At the r2SCAN+U level, CuMn12Cl26 in P-1 shows a volume of the conventional unit cell (Z = 1) of 899.0 Å³.
According to MACE-MPA-0 (machine-learned potential), Ta5Co in P4/mmm has a volume of the conventional unit cell of 101.4 Å³, a number of atoms in the cell of 6 and a volume per atom of 16.90 Å³.
At the HSE level, MgZnCdS$_2$Se in Cc shows a volume of the conventional unit cell of 567.1 Å³ and a number of formula units Z of 4.
At the r²SCAN level, BaRhSn in P213 shows a volume of the conventional unit cell of 359.9 Å³ and a number of atoms in the cell of 12.